Simulation summary

[DFT-HSE06] BeLi2SiTe4 (space group No. 82): calculated band gap = 2.2 eV
[anisotropic Eliashberg theory in PBEsol] Ac2BrP (space group No. 166): superconducting temperature by anisotropic Eliashberg theory = 0.0 K
[DFT-HSE06] AsBa4F11 (space group No. 79): calculated least direct gap = 6.36 eV, density = 4.97 g/cm³, energy above competing phases = 66 meV/atom
[r2SCAN+rVV10] BrCTh (space group No. 12): width of the clear window above the lowest plasmon = 0.00 eV, width of the hyperbolic range of photon energy = 1.15 eV, chroma C* = 13, lightness L* = 60, redness a* = 1, yellowness b* = 13
[DFT-r2SCAN] InTi2 (space group No. 139) (remark: doubtful): Drude plasma energy (along c) = 3.312 eV
[DFT-PBE] diiron nitride (Fe2N) (space group No. 58): formation energy = 0.0 eV per atom [measured: Fe2N (phase not stated): formation enthalpy = -3.8 kJ/mol (298 K)]
[DFT-r2SCAN] CsO6Se2Y (space group No. 205) (remark: without LO-TO splitting): highest zone-center phonon frequency = 869 cm⁻¹
[DFT-r2SCAN] As2CuPtSr2 (space group No. 187): resistivity at 300 K = 39 μΩ cm
[DFT-PBEsol] Ir6OsSc (space group No. 225), wavelength: 633, thickness: 10: mean absorption of a small sphere in water from 400 to 700 nm = 9.8 μm² per μm³, mean absorption of a small sphere in water from 700 to 1350 nm = 2.7 μm² per μm³, mean ε2 of the transitions between bands from 800 to 2500 nm = 64.9
[GFN1-xTB (tight binding)] GeSi3 (space group No. 156): hole mass (harmonic mean over directions) = 0.317 m_e
[r2SCAN+rVV10] BiLiSe2 (space group No. 123): formation energy = -0.7 eV per atom
[DFT-r2SCAN] Ba3Pd8Ge8 (space group C2), no spin: calculated band gap = 0.0 eV